{"compound": "scandium copper silicide (ScCu2Si2)", "space_group": "I4/mmm", "method": "PBEsol", "unit cell volume (Z = 2) [Å³]": 142.9}
{"compound": "Hg2O", "space_group": "Pn-3m", "method": "PET-OMat-S (machine-learned potential)", "unit cell volume [Å³]": 147.8, "number of atoms in the cell": 6}
{"compound": "antiperovskite Mg3AsN", "method": "HSEsol", "unit cell volume (Z = 1) [Å³]": 73.05}
{"compound": "C3 Si1 V1 W1", "space_group": "P3m1", "method": "SCAN", "unit cell volume (6 atoms) [Å³]": 68.49}
{"compound": "Ca2 Cd1 S2 Se2 Zn1", "space_group": "C2", "method": "r2SCAN-L", "unit cell volume [Å³]": 450.2, "number of atoms in the cell": 16}
{"compound": "Ag7 P3 Pb1 S12", "space_group": "P21/c", "method": "r2SCAN+D4", "unit cell volume (92 atoms) [Å³]": 1973}
{"compound": "Ge2 S3 Te1", "space_group": "P3m1", "method": "r2SCAN+rVV10", "unit cell volume [Å³]": 130.4, "number of formula units Z": 1}
{"compound": "yttrium rhodium silicide (YRh4Si2)", "space_group": "Pnma", "method": "r2SCAN", "unit cell volume [Å³]": 414.1, "number of formula units Z": 4}
{"compound": "Bi2 Hf1 O4 Se1", "space_group": "P4/nbm", "method": "r2SCAN+rVV10", "unit cell volume (Z = 2) [Å³]": 246.6}
{"compound": "Sc2CaTiO6", "space_group": "R3", "method": "PBE", "unit cell volume (hexagonal axes, 30 atoms) [Å³]": 364.6}
{"compound": "magnesium lead selenide (MgPbSe2)", "space_group": "P-3m1", "method": "HSE06", "unit cell volume [Å³]": 99.90, "number of atoms in the cell": 4}
{"compound": "Hg4 S3 Te1", "space_group": "Pmn21", "method": "PET-OMat-S (machine-learned potential)", "unit cell volume [Å³]": 468.4, "number of formula units Z": 2}